Computed values

PET-OMAD-S+D3(BJ) (machine-learned potential) run on chalcopyrite AgGaS2 (I-42d) finished: cell volume = 325.0 Å³, number of formula units Z = 4
r2SCAN run on PdSe (P4_2/m) finished: cell volume (Z = 8) = 320.8 Å³, volume per atom = 20.05 Å³
AM05 run on Cd5Cu (P4/mmm) finished: cell volume = 113.0 Å³, number of formula units Z = 1, volume per atom = 18.84 Å³
EAM (force field) run on CoPd5 (Cmmm) finished: cell volume (12 atoms) = 170.5 Å³
optB88-vdW run on NaPbSeF (P4/nmm) finished: cell volume = 174.9 Å³, number of atoms in the cell = 8
EAM (force field) run on Pt4Ag4MgPb3 (Pmm2) (remark: doubtful: it relaxed to a cell whose proportions differ from the given one's by over 8%) finished: cell volume = 234.4 Å³, number of atoms in the cell = 12
LDA run on Cd3ZnS4 (P3m1) finished: cell volume (8 atoms) = 179.0 Å³
r2SCAN run on LaMg6Ge2 (P4/mmm) finished: cell volume = 201.9 Å³, number of formula units Z = 1
r2SCAN run on Y2Cu2Sn (P4/mbm) finished: cell volume (10 atoms) = 209.7 Å³
LDA run on Ge2Bi2Se5 (Cm) finished: cell volume (Z = 2) = 468.0 Å³
r2SCAN run on AlTi4ON2 (P6_3/mmc) finished: cell volume = 182.1 Å³, number of atoms in the cell = 16
r²SCAN+D3(BJ)-ATM run on Sr2GeO4 (I4/mmm) finished: cell volume = 180.2 Å³, number of atoms in the cell = 14
PET-OMat-S (machine-learned potential) run on GaY4N5 (R3m) finished: cell volume (hexagonal axes, 30 atoms) = 513.8 Å³, volume per atom = 17.13 Å³
r2SCAN run on rutile CoF2 finished: cell volume (Z = 2) = 69.30 Å³, volume per atom = 11.55 Å³
r²SCAN+rVV10 run on vacancy-ordered double perovskite Cs2TeI6 finished: cell volume = 1595 Å³, number of formula units Z = 4
r²SCAN+rVV10 run on Fr8AmO6 (R-3) finished: cell volume (hexagonal axes, 45 atoms) = 1340 Å³